barium beryllium neptunium selenide (Ba2BeNpSe5) [Cmc21] was studied in r2SCAN+rVV10, where its E_coh equals 4.78 eV per atom, its mass per unit volume equals 5.95 g/cm^3 and its heat of formation with spin-orbit effects included equals -1.803 eV per atom.
Within DFT-HSE06, the (1 0 1) face of Mg2SnGeP4 [I-4] (terminated by half a plane of P, with Mg, P and Sn beneath, from the bulk band edges) is found to have a surface electron affinity χ of 2.9 eV.
Within DFT-r2SCAN, radium copper americium oxide (Ra2CuAmO6) [I4/mmm] is found to have an energy offset ΔE to the next same-spin valence band of 0.03 eV.
lanthanum indium bismuth telluride (La6InBi2Te3) [C2/m] was studied in r2SCAN+rVV10, where its average La Bader charge equals 1.51 e, its average In Bader charge equals -1.72 e, its average Bi Bader charge equals -1.60 e and its average Te Bader charge equals -1.38 e.
Within r2SCAN+rVV10, intermetallic ZrSnBi [P4/nmm] is found to have a calculated electronic band gap Eg with SOC included of 0.00 eV.
Hf2CoIr2CuGa2 [P-4m2] was studied in DFT-r2SCAN, where its average Hf Bader charge equals 1.69 e, its average Co Bader charge equals -0.21 e, its average Ir Bader charge equals -1.78 e, its average Cu Bader charge equals -0.24 e and its average Ga Bader charge equals 0.31 e.
The Zr 3d photoelectron line of PZT 75/25 (Pb4Zr3TiO12) [I4mm] (reference: zirconium, in space group 194) was studied in DFT-r2SCAN, where its VBM-referenced binding energy (BE) equals 179.45 eV, its core-electron binding energy shift (ΔCEBE) equals 0.65 eV, its core-level shift excluding final-state screening equals -1.37 eV and its final-state contribution to the core-level shift equals 2.02 eV.
Within r2SCAN with hybrid band edges, a GaN channel with an amorphous B0.8Ga0.2O1.5 dielectric (remark: a learned potential made the glass) is found to have a VBO (barrier for holes) of 1.792 eV.
Within DFT-r2SCAN, thallium plutonium oxide (TlPuO4) [P21/c] is found to have a mass per unit volume of 8.50 g/cm^3, an E_compound − E_competing phases of 82 meV atom⁻¹ and an E_coh of 4.82 eV per atom.
Within r2SCAN+U, SrMn3(P2O7)2 [P21/c] (at 300 K) is found to have a 50% quantile of the κL-weighted phonon frequency distribution for a 100 nm grain size of 64 cm⁻¹ and a 90% quantile of the κL-weighted phonon frequency distribution for a 100 nm grain size of 181 cm⁻¹.
BaCuZnSn [R3m] was studied in DFT-r2SCAN (remark: without LO-TO splitting), where its highest-frequency Γ mode without LO–TO splitting equals 186 cm⁻¹.
Within DFT-r2SCAN, the (B_Be–Li_Be) defect complex in wurtzite beryllium monoxide is found to have a (1+/0) charge transition level above the VBM of -0.16 eV and a (0/2-) charge transition level above the VBM of 7.16 eV.